Calculated properties

[r2SCAN+rVV10] C12H12CdN4O5S (space group P-1): cell volume (70 atoms) = 749.0 Å³
[vdW-DF3-opt2] Bi₂Li₄O (space group Cmmm, no. 65): cell volume (Z = 20) = 2390 Å³